Computed values

When tetragonal Hf2Zr2CN3 [P4mm] is calculated with revTPSS, the cell volume is 95.89 Å³ and the number of atoms in the cell is 8.
When tetragonal Ta-Au compound TaAu3 [P4/mmm] is calculated with PET-OMat-S (machine-learned potential), the unit cell volume (Z = 1) is 71.42 Å³ and the volume per atom is 17.86 Å³.
When cubic hafnium rhodium boride HfRh3B [Pm-3m] is calculated with MACE-MPA-0 (machine-learned potential), the cell volume is 69.48 Å³ and the number of formula units Z is 1.
When monoclinic Sr2Mn(BO3)2 [C2/m] is calculated with r2SCAN+U, the conventional cell volume is 260.0 Å³, the number of formula units Z is 2 and the volume per atom is 11.82 Å³.
When Ga2Te3 [Imm2] is calculated with r2SCAN+rVV10, the volume of the conventional unit cell is 313.3 Å³, the number of formula units Z is 2 and the volume per atom is 31.33 Å³.
When delafossite LaCuO2 [R-3m] is calculated with PBEsol, the unit cell volume (hexagonal axes, 12 atoms) is 212.5 Å³.
We ran PBE on cubic strontium chromium molybdenum oxide Sr2CrMoO6 [Fm-3m] and found that its cell volume is 485.2 Å³, its number of formula units Z is 4 and its volume per atom is 12.13 Å³.
When tetragonal LuBi2O4Cl [P4/mmm] is calculated with PBEsol+D3(BJ)+U, the volume of the conventional unit cell (8 atoms) is 124.3 Å³ and the volume per atom is 15.54 Å³.